Calculated properties

Bi2 F1 In1 S4 (C2/m, No. 12), holes by HSE06 with spin–orbit coupling => Seebeck coefficient at 300 K (doping 1e+18 per cm³) 648 μV/K, Seebeck coefficient at 300 K (doping 1e+19 per cm³) 451 μV/K, Seebeck coefficient at 300 K (doping 1e+20 per cm³) 260 μV/K, Seebeck coefficient at 300 K (doping 1e+21 per cm³) 95 μV/K
Ba3SrNb2O9 (P63/mmc), electrons by r2SCAN with spin–orbit coupling => Seebeck coefficient at 300 K (doping 1e+18 per cm³) -666 μV/K, Seebeck coefficient at 300 K (doping 1e+19 per cm³) -469 μV/K, Seebeck coefficient at 300 K (doping 1e+20 per cm³) -278 μV/K, Seebeck coefficient at 300 K (doping 1e+21 per cm³) -109 μV/K
In6S7 (P21/m), electrons by HSE06 with spin–orbit coupling => Seebeck coefficient at 300 K (doping 1e+18 per cm³) -395 μV/K, Seebeck coefficient at 300 K (doping 1e+19 per cm³) -212 μV/K, Seebeck coefficient at 300 K (doping 1e+20 per cm³) -102 μV/K, Seebeck coefficient at 300 K (doping 1e+21 per cm³) -30 μV/K
Au2 K2 P2 Se6 (C2/m, No. 12), holes by r2SCAN with spin–orbit coupling (remark: The undoped crystal's own electrons and holes change the coefficient by 10 μV/K or more up to 10¹⁸ per cm³ at 900 K, and the second set's often at heavier doping and lower temperature too. Those values hang on the gap, and on giving electrons and holes the same relaxation time. r2SCAN usually makes a gap too narrow. HSE06 gives these bands a gap of 1.74 eV) => Seebeck coefficient at 300 K (doping 1e+18 per cm³) 583 μV/K, Seebeck coefficient at 300 K (doping 1e+19 per cm³) 386 μV/K, Seebeck coefficient at 300 K (doping 1e+20 per cm³) 197 μV/K, Seebeck coefficient at 300 K (doping 1e+21 per cm³) 44 μV/K